Computed values

Task: estimate the optB88-vdW result for MgY₂Ag (No. 123).
Answer: cell volume V (4 atoms) 100.1 Å³

Task: estimate the HSE06 result for AgInGa₄Te₂S₂Se₄ (No. 3).
Answer: cell volume V 375.3 Å³ and number of formula units Z 1

Task: estimate the HSE06 result for Na₃N (No. 221).
Answer: cell volume V 104.3 Å³, number of atoms in the cell 4 and volume per atom 26.07 Å³

Task: estimate the EAM (force field) result for FeCoPtNi (No. 47).
Answer: cell volume V 46.91 Å³, number of formula units Z 1 and volume per atom 11.73 Å³

Task: estimate the PBE result for rock-salt NbC (No. 225).
Answer: cell volume V 90.34 Å³ and number of formula units Z 4

Q: What does GFN1-xTB (tight binding) give for InGa₂As₃ (No. 119)?
A: The cell volume V is 294.5 Å³, the number of atoms in the cell is 12 and the volume per atom is 24.54 Å³.

Task: estimate the rev-vdW-DF2 result for TiS₅ (No. 63).
Answer: cell volume V (Z = 4) 484.1 Å³

Q: What does r2SCAN+rVV10 give for CaMgP₈ (No. 2)?
A: The cell volume V is 212.7 Å³ and the number of formula units Z is 1.

Q: What does PBEsol+D3(BJ) give for K2HgSnSe4 (I-42m)?
A: The cell volume V is 412.5 Å³ and the number of atoms in the cell is 16.

Task: estimate the r2SCAN+rVV10 result for BaHf₄Te₈ (No. 166).
Answer: cell volume V (hexagonal axes) 1379 Å³ and number of formula units Z 3

Task: estimate the r²SCAN result for SbAs (No. 160).
Answer: cell volume V (hexagonal axes) 160.4 Å³ and number of formula units Z 3

Task: estimate the vdW-DF-C09 result for NaScTi₂O₆ (No. 123).
Answer: cell volume V 110.2 Å³, number of atoms in the cell 10 and volume per atom 11.02 Å³

Task: estimate the HSE06 result for ScIn(BO₃)₂ (No. 148).
Answer: cell volume V (hexagonal axes) 307.2 Å³, number of formula units Z 3 and volume per atom 10.24 Å³

Q: What does r2SCAN+rVV10 give for CaLaPdCu (No. 38)?
A: The cell volume V is 192.9 Å³, the number of formula units Z is 2 and the volume per atom is 24.11 Å³.

Q: What does r²SCAN give for NiInC (P-1)?
A: The cell volume V is 721.0 Å³ and the number of atoms in the cell is 48.

Q: What does rev-vdW-DF2 give for Nb₅Te₂ (No. 139)?
A: The cell volume V is 292.5 Å³, the number of formula units Z is 2 and the volume per atom is 20.89 Å³.